Calculated properties

r2SCAN run on Ca4Ni4Ga intermetallic (space group #12) finished: bulk modulus B = 58 GPa
r2SCAN with HSE06 band edges run on zinc-blende Ge0.5Si0.5, Ir(Ge) defect, optimal growth conditions for forming the defect finished: defect formation energy of the +1 charge state for EF at the valence band edge = 1.65 eV, defect formation energy of the 0 charge state for EF at the valence band edge = 1.92 eV, defect formation energy of the -2 charge state for EF at the valence band edge = 3.83 eV, defect formation energy of the -3 charge state for EF at the valence band edge = 5.26 eV
r2SCAN run on niobium zinc carbide Nb2ZnC (space group #194) finished: ε2 at 0.5 eV excluding the intraband (Drude) term = 53, ε2 at 0.75 eV excluding the intraband (Drude) term = 49, ε2 at 1 eV excluding the intraband (Drude) term = 37, ε2 at 1.25 eV excluding the intraband (Drude) term = 32, ε2 at 1.5 eV excluding the intraband (Drude) term = 27, ε2 at 2 eV excluding the intraband (Drude) term = 23
r2SCAN run on BaRh (space group Cmcm) finished: unscreened free-carrier plasma energy ħω_p = 3.05 eV, minimum principal-axis bare plasma energy ħω_p,min = 2.00 eV, first (lowest) plasmon energy = 8.15 eV, solar absorptance αs (opaque) = 53 %, visible transmittance T_vis at a film thickness of 10 nm = 28 %, width of the hyperbolic region = 0.20 eV
r2SCAN run on Mg2(PO4)Cl (space group Pna21) finished: wavenumber of the highest-lying longitudinal polar phonon = 1136 cm^-1
r2SCAN run on Pd2RhS2 (space group Ibam) finished: shortest Pd–S distance = 2.32 angstrom, shortest Rh–S distance = 2.34 angstrom
PBEsol run on indium gallium aluminum nitride In2Ga4AlN7 (space group #44) finished: softest optical mode frequency at q = 0 (negative if unstable) = 75.44 cm^-1
r2SCAN run on SnGe4C (space group P3m1) finished: cell volume per atom = 21 A^3/atom
r2SCAN+rVV10 run on Te2Br (space group #8) finished: nearest-neighbour spacing d(Te–Te) = 2.83 angstrom, shortest Te–Br distance = 2.96 angstrom
r2SCAN run on Ta2Nb10RuAu3 (space group Pmmm) finished: width of the hyperbolic region = 0.00 eV, mean imaginary part of the interband dielectric function from 800 to 2500 nm = 71
r2SCAN run on KSbTe2 (space group #227) finished: D_calc = 4.86 g/cm^3, decomposition energy ΔEd (compound minus competing phases) = 28 meV/atom, E_coh = 2.57 eV/atom
r2SCAN run on Ca4MgAg (space group F-43m) finished: shortest Ca–Ag distance = 3.07 angstrom, nearest-neighbour spacing d(Mg–Mg) = 3.23 angstrom, shortest Ca–Mg distance = 3.61 angstrom